## Sr2TlIO6 (space group #146)
DFT (r2SCAN) results
lowest optical-branch frequency at the BZ center (negative for an imaginary mode): 59.03 cm^-1
one-third of the trace of the high-frequency dielectric tensor: 3.756
direction-averaged n(0): 1.938
signed birefringence (nε − nω): -0.035

## NpO3F2 (space group #12)
r²SCAN+rVV10 shifted to the HSE06 gap results
calculated energy difference ΔE (absorption onset minus band gap): 0.00 eV
direct absorption coefficient at 589 nm: 0.00 per μm
ideal solar conversion efficiency of a 0.5 micron thick PV cell without phonon-assisted absorption: 17.0 %

## Cd3Ga2Te6 (space group C2)
hybrid DFT (HSE06) results
average volume per atom: 33.8 A^3/atom

## ScFeP (space group #189)
DFT (r2SCAN) results
Sc 3d contribution to N(EF) in states per eV per Sc atom: 0.33
Fe 3d contribution to N(EF) in states per eV per Fe atom: 0.62
P 3p contribution to N(EF) in states per eV per P atom: 0.081

## Sc5Mn2C7 (space group #65)
DFT (r2SCAN) results
average volume per atom: 11.8 A^3/atom

## Pt3P2 (space group #15)
DFT (r2SCAN) results
density of states at the Fermi level: 0.25 per eV per atom

## zinc-blende boron monophosphide, mobile electrons
HSE06 with spin–orbit coupling results
Seebeck coefficient α for a doping density of 1e+18/cm³ at 600 K: -617 uV/K
Seebeck coefficient α for a doping density of 1e+19/cm³ at 600 K: -419 uV/K
Seebeck coefficient α for a doping density of 1e+20/cm³ at 600 K: -227 uV/K
Seebeck coefficient α for a doping density of 1e+21/cm³ at 600 K: -77 uV/K

## YBi(PO4)2 (space group I-4m2)
DFT (r2SCAN) results
ratio of bulk to shear moduli (K/G): 2.82
longitudinal sound velocity: 6.15 km s⁻¹
shear sound velocity: 3.02 km s⁻¹
mean sound velocity vm: 3.39 km s⁻¹
ΘD: 434 K
κph,min: 1.3 W m-1 K-1

## Ca3Rh4Si4 (space group #217)
DFT (r2SCAN) results
real part of the relative permittivity at 633 nm: 0.30
imaginary part of the dielectric constant at a wavelength of 633 nm: 10

## Zr10AlSnSb4 (space group #97)
DFT (r2SCAN) results
interband ε2 averaged over 800–2500 nm: 35

## Eu3As2S8 (space group R-3c), (10-11) surface, ending in Eu over S, from the bulk band edges
r²SCAN+rVV10 results
surface EA: 3.72 eV

## NbAl2 (space group P63/mmc)
DFT (r2SCAN) results
average volume per atom: 15.7 A^3/atom

## CsRbBeBr4 (space group #11)
r²SCAN+rVV10 results
VB1–VB2 splitting: 0.00 eV

## (NH4)2In2B2P4O16(OH)2 (space group #2)
DFT (r2SCAN) results
Bader partial charge averaged over N sites: -1.18 e
Bader partial charge averaged over H sites: 0.53 e
Bader partial charge averaged over In sites: 2.14 e
Bader partial charge averaged over B sites: 2.46 e
Bader partial charge averaged over P sites: 3.90 e
Bader partial charge averaged over O sites: -1.54 e

## Na2ZnSi2O6 (space group #43), temperature: 600 K
DFT (r2SCAN) results
median mean free path (MFP) of heat-conducting phonons: 7.9 nm
median phonon group velocity (heat-carrying modes): 3.0 km s⁻¹
median phonon lifetime (heat-carrying modes): 2.3 ps

## Pd2AsSe (space group #187)
r²SCAN+rVV10 results
ħω_p,a: 5.40 eV
Drude plasma frequency for E ∥ b: 5.40 eV
c-axis plasma frequency: 5.85 eV
largest principal value of the plasma frequency tensor: 5.85 eV

## Ag2TiF6 (silver hexafluorotitanate) (space group #136), O atom occupying a F lattice site, 8j site at (0.32, 0.32, 0.37)
r²SCAN with HSE06 band edges results
remark: further charges may be stable
transition level ε(0/−) measured from the VBM: 1.92 eV
transition level ε(0/−) measured down from the CBM: 2.30 eV

## Sr2PaO4 (space group #55)
r²SCAN+rVV10 results
shear modulus: 53 GPa
Young modulus: 136 GPa

## Mg6NiCu (space group #38)
DFT (r2SCAN) results
product of resistivity and electron mean free path along the least favourable axis: 13.5 ×10⁻¹⁶ Ω m²

## TaOBr3 (tantalum(V) oxybromide) (space group #12), temperature: 600 K
r²SCAN+rVV10 results
lattice heat conductivity: 1.6 W m-1 K-1
phonon thermal conductivity of the isotopically pure crystal: 1.6 W m-1 K-1
lattice contribution to the thermal conductivity with 100 nm grains: 1.5 W m-1 K-1
lattice heat diffusivity: 1.0 mm²/s
heat capacity at constant volume (Cv): 1.56 MJ/(m³ K)
heat-capacity-weighted anharmonic linewidth (% of frequency): 6.3

## InMoO4 (space group C2/c)
r²SCAN+U results
conduction-band effective mass: 3.60 mₑ

## alpha-lanthanum metaborate, hole carriers
r²SCAN with spin–orbit coupling results
(S²σ/τ)_max at T = 300 K: 18 ×10¹⁰ W/(m K² s)
(S²σ/τ)_max at T = 600 K: 27 ×10¹⁰ W/(m K² s)
(S²σ/τ)_max at T = 900 K: 31 ×10¹⁰ W/(m K² s)

## Sr2Ag2BiSb (space group #187)
r²SCAN+rVV10 results
ε2^inter(0.5 eV): 3.1
ε2^inter(0.75 eV): 3.8
ε2^inter(1 eV): 4.0
ε2^inter(1.25 eV): 4.1
ε2^inter(1.5 eV): 5.3
ε2^inter(2 eV): 9.7

## KEu2Cl7 (space group #14)
hybrid DFT (HSE06) results
calculated minimum direct band gap: 2.24 eV
volumetric mass density: 3.22 g/cm³
decomposition energy (negative if stable): -18 meV per atom